AuRh₃Zn₄ [Pmmm] by DFT-r2SCAN => total spin moment 0.00 μB/formula unit
GaMn₂Pt [Pmmm] by DFT-r2SCAN => total magnetic moment per formula unit 0.00 μB
Bi₂CaO₄ [C2/m] by HSE06+D3 => total magnetic moment per formula unit 0.00 μ_B
BaCo₃O₄ [P2/m] by r2SCAN+U => total magnetic moment 0.00 μB/formula unit
BaH₃NaPd [P6₃/mmc] by r2SCANh => net moment 0.00 μB/formula unit
KCoSe2 [I-42d] by r2SCAN+rVV10 => total magnetic moment 0.00 μB/formula unit
Au₃Mn₂Rh₃ [P-4m2] by DFT-PBEsol (remark: another spin order may be lower) => net magnetisation 7.61 μB per formula unit
Mg3Al3N5 [R-3m] by DFT-HSE06 => net moment 0.00 μB/formula unit
PbTb₂Te [I4₁/amd] by DFT-HSE06 (remark: 4f moments left out) => net magnetic moment 0.00 μB/formula unit
Cr₃O₁₉Ta₇ [Pm] by DFT-r2SCAN => total magnetic moment 0.00 μB/formula unit
Co₈Ru [I4/mmm] by PBEsol+SOC (remark: another spin order may be lower) => net moment 13.62 μB/formula unit
H₂SSi₃ [P2₁/m] by HSE06+D3 => magnetic moment 0.00 μB per formula unit